monoclinic barium tin oxide (Ba4Sn2O) (No. 11) by r²SCAN (remark: elastically unstable) -> elastic tensor component C11 47.9 GPa, elastic tensor component C12 8.5 GPa, elastic tensor component C13 14.5 GPa, elastic tensor component C22 31.7 GPa, elastic tensor component C23 11.8 GPa, elastic tensor component C33 45.6 GPa
CaPt5Ge2 (Immm) by r²SCAN -> elastic tensor component C11 203 GPa, elastic tensor component C12 123 GPa, elastic tensor component C13 127 GPa, elastic tensor component C22 337 GPa, elastic tensor component C23 140 GPa, elastic tensor component C33 225 GPa
MgMo2O2(PO4)2 (P1) by r²SCAN+U -> elastic tensor component C24 19.2 GPa, elastic tensor component C25 1.7 GPa, elastic tensor component C26 -3.4 GPa, elastic tensor component C34 -2.2 GPa, elastic tensor component C35 -20.5 GPa, elastic tensor component C36 -0.1 GPa
SrAlAs (Pnma) by r²SCAN+rVV10 -> elastic tensor component C44 31.7 GPa, elastic tensor component C55 36.2 GPa, elastic tensor component C66 41.6 GPa
monoclinic titanium carbide (Ti3C2) (No. 12) by r²SCAN -> elastic tensor component C46 -9.7 GPa
monoclinic scandium hafnium nitride (ScHf5N4) (No. 12) by r²SCAN -> elastic tensor component C46 -3.6 GPa
triclinic Mn3FeCr2(PO4)6 (No. 1) by r²SCAN+U -> elastic tensor component C24 -16.2 GPa, elastic tensor component C25 -17.9 GPa, elastic tensor component C26 -5.7 GPa, elastic tensor component C34 -12.1 GPa, elastic tensor component C35 -14.2 GPa, elastic tensor component C36 -9.5 GPa
triclinic Pd(O2)F2 (No. 2) by r²SCAN+rVV10 -> elastic tensor component C44 26.0 GPa, elastic tensor component C55 22.9 GPa, elastic tensor component C66 19.5 GPa, elastic tensor component C14 -3.1 GPa, elastic tensor component C15 -5.0 GPa, elastic tensor component C16 8.1 GPa
tetragonal Ca-Mg-In compound CaMgIn5 (No. 123) by r²SCAN -> elastic tensor component C11 66.5 GPa, elastic tensor component C12 15.6 GPa, elastic tensor component C13 35.2 GPa, elastic tensor component C33 60.3 GPa, elastic tensor component C44 21.4 GPa, elastic tensor component C66 10.9 GPa
perovskite calcium tin oxide by r²SCAN -> elastic tensor component C11 303 GPa, elastic tensor component C12 102 GPa, elastic tensor component C13 121 GPa, elastic tensor component C22 284 GPa, elastic tensor component C23 101 GPa, elastic tensor component C33 265 GPa
tetragonal ErPS4 (No. 142) by r²SCAN -> elastic tensor component C11 68.7 GPa, elastic tensor component C12 34.8 GPa, elastic tensor component C13 28.8 GPa, elastic tensor component C33 105 GPa, elastic tensor component C44 28.6 GPa, elastic tensor component C66 28.2 GPa
orthorhombic dysprosium cobalt germanide (DyCoGe) (No. 62) by r²SCAN -> elastic tensor component C11 184 GPa, elastic tensor component C12 41.2 GPa, elastic tensor component C13 60.9 GPa, elastic tensor component C22 206 GPa, elastic tensor component C23 69.0 GPa, elastic tensor component C33 129 GPa